Calculations on Pt2As [#12] with DFT-r2SCAN yield an energy above the convex hull of 86 meV per atom, a cohesive energy of the solid of 4.97 eV/atom, a DOS at the Fermi level of 0.45 per eV per atom, a γ_band of 3.15 mJ/(mol K²), a mass density of 15.58 g/cm3 and a formation energy with SOC of -0.188 eV/atom. Calculations on SmIr2Si2 [#129] with DFT-r2SCAN (remark: 4f levels left out) yield an energy above the convex hull of 27 meV per atom, a DOS at the Fermi level of 0.46 per eV per atom, a γ_band of 5.40 mJ/(mol K²), a mass density of 11.62 g/cm3 and a formation energy with SOC of -1.138 eV/atom. With DFT-r2SCAN, we obtain for HfPd6Sb [#123] an energy above the convex hull of 45 meV per atom, a cohesive energy of the solid of 4.80 eV/atom, a DOS at the Fermi level of 0.47 per eV per atom, a γ_band of 8.88 mJ/(mol K²), a mass density of 12.16 g/cm3 and a formation energy with SOC of -0.606 eV/atom. Calculations on Ti2RhGa [#65] with DFT-r2SCAN yield an energy above the convex hull of 69 meV per atom, a cohesive energy of the solid of 5.04 eV/atom, a DOS at the Fermi level of 0.63 per eV per atom, a γ_band of 5.96 mJ/(mol K²) and a mass density of 7.37 g/cm3.